Calculated properties

r²SCAN+rVV10 predicts that P4/mmm CoPt(001) on P4/nmm BaHfN2(001) (remark: this method failed a lab check: work of separation) has a work of separation (WoS) of 1.11 J m⁻².

r²SCAN+rVV10 predicts that Ta3N5(110) on BiGaO3(001) has a work of separation (WoS) of 1.58 J m⁻², a minimum atom–atom distance between film and substrate of 1.94 Å and an interface dipole of -0.26 eV.